Crystal & Space group & Functional & Result \\
\hline
Ag$_3$Rb$_2$KO$_6$ & P2/m & HSE06 hybrid DFT & unit-cell volume 206.3 Å³; number of atoms in the cell 12 \\
HfSSe & Cm & PET-OMat-S+D3(BJ) (machine-learned potential) & unit cell volume (Z = 8) 552.4 Å³ \\
lanthanum yttrium oxide & P$\bar{6}$m2 & PBE0 & cell volume V (5 atoms) 102.3 Å³ \\
CoThSbAs & P4/nmm & DFT (PBE) & volume of the unit cell 172.4 Å³; number of formula units Z 2; volume per atom 21.55 Å³ \\
Al$_4$In$_3$As$_7$ & R3m & r2SCAN+D3(BJ)-ATM & volume of the unit cell (hexagonal axes) 1045 Å³; number of formula units Z 3 \\
hexagonal NiSe & P63/mmc & r2SCAN+rVV10 & unit-cell volume 63.64 Å³; number of atoms in the cell 4 \\
hcp cadmium & - & PET-OMat-S (machine-learned potential) & cell volume V 45.34 Å³; number of atoms in the cell 2 \\
CuRb$_2$Cs$_3$Sb$_2$ & R$\bar{3}$m & rev-vdW-DF2 & volume of the conventional unit cell (hexagonal axes, Z = 3) 1029 Å³ \\
AuTa$_4$ & I4/m & SOGGA11 & cell volume V (10 atoms) 183.2 Å³; volume per atom 18.32 Å³ \\
In$_8$Ni$_4$Y & I4/mmm & DFT (PBE) & cell volume 495.3 Å³; number of formula units Z 2 \\
Co$_{27}$Mn$_{26}$Lu & Pm$\bar{3}$m & r2SCAN meta-GGA & unit cell volume (54 atoms) 638.8 Å³ \\
β-tin telluride & - & DFT-LDA & unit cell volume (8 atoms) 242.8 Å³; volume per atom 30.35 Å³ \\
AlGa$_3$Au$_2$Ca$_2$ & Cm & MACE-MPA-0 (machine-learned potential) & unit-cell volume 321.3 Å³; number of formula units Z 2; volume per atom 20.08 Å³ \\
Co$_2$BiO$_6$ & P4$_2$/mnm & HSE06 hybrid DFT & unit-cell volume (18 atoms) 188.6 Å³ \\
Sc$_4$GaN$_5$ & I4/m & DFT (PBEsol) & volume of the conventional unit cell 217.1 Å³; number of formula units Z 2 \\
BiAgBa & P6$_3$/mmc & MACE-MPA-0 (machine-learned potential) & conventional cell volume (Z = 2) 201.9 Å³ \\
MgLa$_2$BaO$_5$ & Immm & HSE06 hybrid DFT & unit cell volume (Z = 2) 278.6 Å³ \\
HfNb6N7 & R-3m & PET-OMat-S (machine-learned potential) & unit cell volume (hexagonal axes) 468.8 Å³; number of formula units Z 3 \\
RhCoNb$_6$ & Pm$\bar{3}$ & WC & conventional cell volume 130.5 Å³; number of atoms in the cell 8 \\
HgIn2S4 & R3m & r2SCAN+rVV10 & cell volume (hexagonal axes) 975.7 Å³; number of formula units Z 6 \\
Co$_3$FeGe & Cmcm & r2SCAN meta-GGA & unit cell volume (Z = 4) 229.2 Å³ \\
BeNaAs & P6$_3$/mmc & PET-OMat-S+D3(BJ) (machine-learned potential) & volume of the unit cell 107.5 Å³; number of atoms in the cell 6; volume per atom 17.92 Å³ \\
Au$_2$InSb$_3$ & P3m1 & PET-OMAD-S (machine-learned potential) & volume of the unit cell (Z = 1) 181.3 Å³; volume per atom 30.22 Å³ \\
Ag2GaBSe4 & Ama2 & DFT (PBEsol) & unit cell volume (32 atoms) 696.9 Å³ \\
MnCrV$_3$ & Cmcm & DFT (PBEsol) & unit-cell volume (Z = 4) 237.7 Å³ \\
GaAsSSe3 & P1 & PBE0 & cell volume 165.1 Å³; number of atoms in the cell 6 \\
zirconium silicate & F$\bar{4}$3m & PBE+U & cell volume 569.6 Å³; number of atoms in the cell 24 \\
MgRb$_2$ClBr$_3$ & Immm & r2SCAN meta-GGA & unit cell volume (Z = 2) 454.0 Å³ \\
ZnY$_3$Mg$_2$ & P$\bar{3}$m1 & optB86b-vdW & unit-cell volume (6 atoms) 150.6 Å³ \\
In$_2$AlGaAs$_2$Sb$_2$ & Pm, No. 6 & optB88-vdW & unit cell volume 240.5 Å³; number of atoms in the cell 8 \\
ScNi2Ge2 & I4/mmm & r2SCAN meta-GGA & unit-cell volume (Z = 2) 148.8 Å³ \\
TlSbO$_3$ & P$\bar{3}$1c & r2SCAN meta-GGA & cell volume V (20 atoms) 365.8 Å³ \\